Simulation summary

Within r²SCAN, silver aluminium oxide (Pna2₁) is found to have an elastic constant C44 of 37.6 GPa, an elastic constant C55 of 24.5 GPa and an elastic constant C66 of 30.6 GPa.

Within r²SCAN, Bi2 Ca1 O6 Sn1 (R3) is found to have a Ca-site V_zz of 2.34 ×10²¹ V/m², a η_Q(Ca) of 0.00, an absolute value of eQV_zz/h at the calcium nucleus of 2.31 MHz, a highest ν_NQR(Ca) of 0.495 MHz, a Sn-site V_zz of 3.48 ×10²¹ V/m² and a η_Q(Sn) of 0.00.